First-principles data

Crystal  Space group  System  Theory  Result
Bi4 La2 O9  C2, No. 5  negative charge carriers (e⁻)  r2SCAN + SOC  Seebeck coefficient at 300 K and a carrier concentration of 1e+18 cm⁻³ -628 μV/K; Seebeck coefficient at 300 K and a carrier concentration of 1e+19 cm⁻³ -430 μV/K; Seebeck coefficient at 300 K and a carrier concentration of 1e+20 cm⁻³ -232 μV/K; Seebeck coefficient at 300 K and a carrier concentration of 1e+21 cm⁻³ -63 μV/K
O4 Rh1 Ru1  Cmmm, No. 65  -  r2SCAN  rhodium 4d density of states at the Fermi energy per eV per rhodium atom 0.39; ruthenium 4d density of states at the Fermi energy per eV per ruthenium atom 0.43; oxygen 2p density of states at the Fermi energy per eV per oxygen atom 0.15